Calculated properties

SrSn₃Br₈ in R-3m, No. 166 / r2SCAN+rVV10 shifted to the HSE06 gap / onset of direct absorption at 1 per μm: 3.23 eV / calculated onset above band gap: 0.31 eV / onset of direct absorption at 10 per μm: 3.64 eV / direct absorption at 589 nm: 0.00 per μm / efficiency of an ideal solar cell 0.5 μm thick by direct absorption: 2.3 %
Cs₂RbTbCl₆ in P2₁/c, No. 14 / r2SCAN+rVV10 shifted to the HSE06 gap (remark: 4f levels left out) / onset of direct absorption at 1 per μm: 6.92 eV / calculated onset above band gap: 0.14 eV / onset of direct absorption at 10 per μm: 7.04 eV / direct absorption at 589 nm: 0.00 per μm / efficiency of an ideal solar cell 0.5 μm thick by direct absorption: 0.0 %
Fr₂Mn₃Cl₈ in C2/m, No. 12 / r2SCAN+U+rVV10 shifted to the HSE06 gap / onset of direct absorption at 1 per μm: 5.42 eV / calculated onset above band gap: 0.85 eV / onset of direct absorption at 10 per μm: 6.39 eV / direct absorption at 589 nm: 0.00 per μm / efficiency of an ideal solar cell 0.5 μm thick by direct absorption: 0.0 %
Ac₂TeSe₂ in P-3m1, No. 164 / r2SCAN+rVV10 shifted to the HSE06 gap / onset of direct absorption at 1 per μm: 3.13 eV / calculated onset above band gap: 0.52 eV / onset of direct absorption at 10 per μm: 3.56 eV / direct absorption at 589 nm: 0.00 per μm / efficiency of an ideal solar cell 0.5 μm thick by direct absorption: 2.8 %
AuScO₂ in P6₃/mmc, No. 194 / r2SCAN shifted to the HSE06 gap / onset of direct absorption at 1 per μm: 3.01 eV / calculated onset above band gap: 0.00 eV / onset of direct absorption at 10 per μm: 3.08 eV / direct absorption at 589 nm: 0.00 per μm / efficiency of an ideal solar cell 0.5 μm thick by direct absorption: 4.5 %
C₁₀H₁₈P₂Sn in C2/c, No. 15 / r2SCAN+rVV10 shifted to the HSE06 gap / onset of direct absorption at 1 per μm: 3.42 eV / calculated onset above band gap: 0.32 eV / onset of direct absorption at 10 per μm: 3.55 eV / direct absorption at 589 nm: 0.00 per μm / efficiency of an ideal solar cell 0.5 μm thick by direct absorption: 1.7 %
NaCaCrCl6 in P-31c / r2SCAN+U+rVV10 shifted to the HSE06 gap / onset of direct absorption at 1 per μm: 4.21 eV / calculated onset above band gap: 0.10 eV / onset of direct absorption at 10 per μm: 4.81 eV / direct absorption at 589 nm: 0.00 per μm / efficiency of an ideal solar cell 0.5 μm thick by direct absorption: 0.0 %
Sr₄(BO₃)₂(O₂) in P-1, No. 2 / r2SCAN shifted to the HSE06 gap / onset of direct absorption at 1 per μm: 5.57 eV / calculated onset above band gap: 0.69 eV / onset of direct absorption at 10 per μm: 6.92 eV / direct absorption at 589 nm: 0.00 per μm / efficiency of an ideal solar cell 0.5 μm thick by direct absorption: 0.0 %
K3TiF6 in P-1 / r2SCAN+U shifted to the HSE06 gap / onset of direct absorption at 1 per μm: 8.07 eV / calculated onset above band gap: 4.70 eV / onset of direct absorption at 10 per μm: 8.35 eV / direct absorption at 589 nm: 0.00 per μm / efficiency of an ideal solar cell 0.5 μm thick by direct absorption: 0.0 %
Li4UO5 in I4/m / r2SCAN shifted to the HSE06 gap + spin-orbit coupling / onset of direct absorption at 1 per μm: 3.85 eV / calculated onset above band gap: 0.23 eV / onset of direct absorption at 10 per μm: 4.89 eV / direct absorption at 589 nm: 0.00 per μm / efficiency of an ideal solar cell 0.5 μm thick by direct absorption: 0.2 %
GaC3NH12 in R3m / r2SCAN+rVV10 shifted to the HSE06 gap / onset of direct absorption at 1 per μm: 6.97 eV / calculated onset above band gap: 0.10 eV / onset of direct absorption at 10 per μm: 6.97 eV / direct absorption at 589 nm: 0.00 per μm / efficiency of an ideal solar cell 0.5 μm thick by direct absorption: 0.0 %
CdFeCl₄ in I-4, No. 82 / r2SCAN+U+rVV10 shifted to the HSE06 gap / onset of direct absorption at 1 per μm: 3.59 eV / calculated onset above band gap: 0.19 eV / onset of direct absorption at 10 per μm: 4.92 eV / direct absorption at 589 nm: 0.00 per μm / efficiency of an ideal solar cell 0.5 μm thick by direct absorption: 0.4 %